Computed values

Crystal, Space group, Functional, Unit cell volume [Å³], Number of atoms in the cell
Cs2USe4, I4/mmm, r2SCANh, 527.5, 14